Calculated properties

crystal & symmetry & theory & result \\
\hline
TiGe3Te8 & P2 & PBEsol & unit-cell volume (Z = 1) 339.5 Å³ \\
RuMoTi$_{2}$ & Fm$\bar{3}$m, cubic & r²SCAN & unit cell volume (16 atoms) 240.5 Å³; volume per atom 15.03 Å³ \\
Mo$_{2}$C & Pnnm, orthorhombic & r2SCAN+D3(BJ)-ATM & cell volume (Z = 2) 73.88 Å³ \\
In3AlSb2As2 & P2221 & r2SCAN+rVV10 & cell volume (16 atoms) 475.5 Å³; volume per atom 29.72 Å³ \\
RhTi$_{2}$N & R$\bar{3}$m, rhombohedral & HISS & conventional cell volume (hexagonal axes, 12 atoms) 144.4 Å³ \\
Mg2CdZnSe2S2 & C2 & PET-OMAD-S (machine-learned potential) & cell volume 381.0 Å³; number of atoms in the cell 16 \\
GaBAl$_{6}$P$_{8}$ & P1, triclinic & r²SCAN & unit cell volume 307.6 Å³; number of formula units Z 1; volume per atom 19.23 Å³ \\
β-Ga$_{2}$Se$_{3}$ & - & LAK & cell volume 527.4 Å³; number of atoms in the cell 20 \\
HgZnGeS4 & I-4 & r2SCAN+rVV10 & volume of the conventional unit cell 318.2 Å³; number of formula units Z 2 \\
GaHg$_{2}$AgTe$_{4}$ & I$\bar{4}$2m, tetragonal & SG4 & unit cell volume 513.2 Å³; number of atoms in the cell 16; volume per atom 32.08 Å³ \\
TiHf$_{3}$C$_{3}$N & Amm2, orthorhombic & BEEF-vdW & cell volume (16 atoms) 189.0 Å³ \\
In$_{2}$MgCuTe$_{4}$ & I$\bar{4}$2m, tetragonal & r2SCAN+rVV10 & unit cell volume 531.5 Å³; number of atoms in the cell 16 \\